Formula	Method	Remark	Result
P3m1 CuScS2(11-20)/F-43m SiC(110)	r2SCAN+rVV10	-	work of separation (WoS) 1.48 J m-2; shortest distance across the interface 2.01 angstrom; interfacial dipole -0.20 eV
Fm-3m Pb(100)/Cm AlGa3N4(010) [wurtzite (11-20)]	r2SCAN+rVV10	this method failed a lab check: work of separation	work of separation (WoS) 0.87 J m-2
I-4 Cu2ZnSnS4(001) on R-3 BaSnF6(10-10)	r2SCAN+rVV10	-	work of separation (WoS) 0.34 J m-2; shortest distance across the interface 2.13 angstrom; interfacial dipole 0.72 eV
Pm-3m Ni3Si(110)/P6_3/mmc PtSn(10-10)	r2SCAN+rVV10	-	work of separation (WoS) 3.09 J m-2; shortest distance across the interface 2.45 angstrom; V_CPD -0.0403 eV
I-42d MgGeAs2(001)/P4/nmm BaZrN2(001)	r2SCAN+rVV10	-	work of separation (WoS) 1.73 J m-2; shortest distance across the interface 1.89 angstrom; interfacial dipole 4.11 eV
Fm-3m Al(111)/P4/mmm Sr2Nb5O9(001), coincidence cell 2	r2SCAN+rVV10	-	work of separation (WoS) 1.07 J m-2; shortest distance across the interface 1.98 angstrom; V_CPD 1.15 eV
P-3m1 SrMg2As2(10-11)/I-42m Ag2ZnSnS4(103)	r2SCAN+rVV10	-	work of separation (WoS) 0.82 J m-2; shortest distance across the interface 2.40 angstrom; interfacial dipole -1.48 eV
C2/c Ta2O5(110) on Fm-3m BaO(100)	r2SCAN+rVV10	-	work of separation (WoS) 1.61 J m-2; shortest distance across the interface 1.92 angstrom; interfacial dipole 2.54 eV
P4/mbm Nb3B2(100)/P4/nmm ZrS(001)	r2SCAN+rVV10	-	work of separation (WoS) 2.58 J m-2; shortest distance across the interface 2.33 angstrom; V_CPD 0.19 eV
P6_3mc AlN(10-10)/R-3m RbDyO2(0001)	r2SCAN+rVV10	-	work of separation (WoS) 0.317 J m-2; shortest distance across the interface 3.20 angstrom; interfacial dipole 1.42 eV
Cmc2_1 MoP2(010)/P4_32_12 ZnP2(001)	r2SCAN+rVV10	this method failed a lab check: work of separation	work of separation (WoS) 1.00 J m-2
Fm-3m NaCl(100)/Pnma SrZnO2(001), coincidence cell 2	r2SCAN+rVV10	-	work of separation (WoS) 0.690 J m-2; shortest distance across the interface 2.22 angstrom; interfacial dipole -0.747 eV